DFT results

In2 Mg4 N1 (space group I4_1/amd, tetragonal) by r²SCAN -> free-carrier plasma frequency 3.8 eV, v_F,rms 0.84 ×10⁶ m/s, density of states at the Fermi level for both spins 0.14 per eV per atom, total e–ph coupling constant 0.16, electron–phonon transport coupling constant λ_tr 0.15, phonon energy at which the cumulative transport electron-phonon coupling reaches half its total 16 meV
ZrGe (space group Pnma) by r²SCAN -> free-carrier plasma frequency 2.4 eV, v_F,rms 0.49 ×10⁶ m/s, logarithmic average phonon frequency ω_log 19 meV, α²F(ω)/ω-weighted RMS phonon energy 21 meV, λ⟨ω²⟩ 60 meV², energy below which phonons contribute 50% of the EPC constant λ 19 meV